DFT results

With r²SCAN, we obtain for tetragonal RbAlF<sub>4</sub> [P4/mbm, tetragonal] a volume of the conventional unit cell (Z = 2) of 164.0 Å³.
With r2SCAN+D4, we obtain for monoclinic NbBr<sub>2</sub>Cl<sub>2</sub> [Cm, monoclinic] a volume of the conventional unit cell of 553.2 Å³, a number of atoms in the cell of 20 and a volume per atom of 27.66 Å³.